Within r²SCAN, ScRh2Ge (P4/mmm) is found to have an intraband plasma frequency of 4.56 eV, an RMS Fermi velocity of 5.92 ×10⁵ m/s, a resistivity–mean free path product (ρλ) of 15.2 ×10⁻¹⁶ Ω m², a smallest intraband plasma frequency of 3.14 eV, a maximum plasma energy ħω_p of 6.52 eV and a ρλ along the most favorable axis of 7.93 ×10⁻¹⁶ Ω m².
Ca3Ir2Ge2 (Pbcm) was studied in r²SCAN, where its heat of formation equals -0.8 eV per atom.
CdGa2SnAs4 (I-4) was studied in r²SCAN, where its shear modulus G equals 35 GPa and its Young's modulus E equals 89 GPa.
Within r2SCAN+rVV10, monolayer Bi2Se3 on Os(10-10) (remark: the sheet didn't stay whole) is found to have a W_ad (unrelaxed) of 3.413 J/m², an interlayer distance of 2.017 Å, a contact work function of 5.174 eV and a vacuum level shift on adding the 2D layer of -0.052 eV.
Within r2SCAN+U, CeTiO3Br (C2/m) is found to have a mean Bader basin volume V_Bader of Ce of 18.9 Å3, a mean Bader basin volume V_Bader of Ti of 7.1 Å3, a mean Bader basin volume V_Bader of O of 14.3 Å3 and a mean Bader basin volume V_Bader of Br of 34.6 Å3.
Cs2LiCr3F12 (R-3m) was studied in r2SCAN+U, where its m_e* in the ab plane equals 2.6 m0.
Within r2SCAN+U+rVV10, CsTl2VCl6 (R-3) is found to have an energy above the convex hull of 59 meV/atom, a mass density of 4.30 g/cm^3 and an energy of formation including the spin-orbit interaction of -1.480 eV per atom.
Fr3Na(O2)4 (I-42m) was studied in r²SCAN, where its modulus of the O atomic spin moment with SO coupling equals 0.31 μ_B.